ZnV2O6 in Pbcn
functional: r2SCAN+U
unit cell volume: 361.1 Å³
number of atoms in the cell: 36